Calculations on TiV2O6 (Cm) with r2SCAN+U yield a calculated density of 4.15 g/cm3 and a formation energy with respect to competing phases of 91 meV per atom.